With DFT-r2SCAN, we obtain for rhombohedral barium titanate a −ΔE$_{rxn}$ with Si(s) of 0.38 eV per Si atom and a relative mass increase Δm/m$_{0}$ for the first Si uptake step of 18.1 %.